DFT results

When Na$_{2}$SnGeO$_{4}$ (Pmn2$_{1}$) is calculated with r2SCAN, the volume per atom is 15 Å^3/atom. When the (10$\bar{1}$1) hcp Gd surface is calculated with r2SCAN, the electron work function is 3.3 eV. As measured, Gd (hcp, P63/mmc) has a work function of 3.1 eV. We ran PBEsol on B3Al5Sb7As (R3m) and found that its computed electronic band gap is 0.0 eV. When Tl$_{3}$CeSc$_{2}$S$_{6}$ (C2/m) is calculated with r²SCAN+rVV10, the volume per atom is 25 Å^3/atom.